First-principles data

At the DFT-r2SCAN level, hexagonal CaAgAs (space group No. 189) shows an interband part of Im ε(ω) at a photon energy of 3 eV of 19 and an interband part of Im ε(ω) at a photon energy of 5 eV of 6.7.

According to HSE06 + SOC, valence-band holes in tetragonal Cu2ZnSnS4 (CZTS) (space group No. 112) has a S (300 K, doping 1e+18 cm⁻³) of 570 uV/K, a S (300 K, doping 1e+19 cm⁻³) of 376 uV/K, a S (300 K, doping 1e+20 cm⁻³) of 200 uV/K and a S (300 K, doping 1e+21 cm⁻³) of 61 uV/K.

At the r2SCAN+rVV10 level, tetragonal DySF (dysprosium fluorosulfide) (space group No. 129) shows a ΔEf of -3.44 eV/atom.

As measured, SnO (P4/nmm) has a formation enthalpy of -286 kJ/mol, or -1.48 eV/atom (tetragonal). According to r2SCAN+rVV10, romarchite (tin monoxide) has a ΔEf of -1.43 eV/atom.

According to PET-MAD-S 1.6 (machine-learned potential), tetragonal NbTiPd2Cu2Al2 (space group No. 115) has a ΔEf of -0.46 eV/atom.

According to DFT-r2SCAN, monoclinic Eu4AmO(BO3)3 (space group No. 8) has a saturation magnetisation μ_0M_s of 1.55 T and an electron spin polarisation at εF of 100 %.

According to DFT-r2SCAN, Nb2Te (space group P4/nmm) has a rigidity modulus of 28 GPa and an elastic modulus (E) of 71 GPa.

At the DFT-r2SCAN level, SrSnGeO5 (space group C2/c) shows a constant-volume specific heat capacity at 298 K of 0.421 J/(g K).

At the DFT-HSE06 level, nickel in an interstitial position in a-In–Ga–Zn–O (14.3 at.% In, 14.3 at.% Ga, 14.3 at.% Zn and 57.1 at.% O) (remark: this method failed its lab check; a learned potential made the glass) shows a standard deviation of the (+3/+2) charge transition level above the VBM across sites of 0.28 eV.

At the DFT-r2SCAN level, orthorhombic Ba2In2O5 (barium indate) (space group No. 25) shows an occupation n_5p per Ba atom of 5.9, a DOS-weighted average of E − E_VBM over occupied Ba 5p states of -10.96 eV, an occupation n_5s per In atom of 0.6, a DOS-weighted average of E − E_VBM over occupied In 5s states of -5.26 eV, an occupation n_5p per In atom of 0.8 and a DOS-weighted average of E − E_VBM over occupied In 5p states of -3.18 eV.

According to DFT-r2SCAN, orthorhombic Li2Si3O7 (lithium trisilicate) (space group No. 57) has an ωLO,max of 1265 cm^-1.

At the DFT-r2SCAN level, YMg2GaGe2 (space group Pmc21) shows an occupation n_4d per Y atom of 2.2, a normalized first moment of the occupied Y 4d projected density of states about EF of -2.69 eV, an occupation n_4s per Ga atom of 1.2, a normalized first moment of the occupied Ga 4s projected density of states about EF of -6.55 eV, an occupation n_4p per Ga atom of 2.2 and a normalized first moment of the occupied Ga 4p projected density of states about EF of -4.02 eV.